Simulation summary

NaU2O2Br6 (space group Immm) by r2SCAN+rVV10 => net moment per formula unit 0.00 μB
Co₃MnSc₂ (space group No. 164) by BEEF-vdW (remark: another spin order may be lower) => net magnetic moment 4.58 μB per formula unit